1. Sr2PI (space group R-3m, no. 166): DFT-PBEsol θD from the mean sound velocity 222.7 K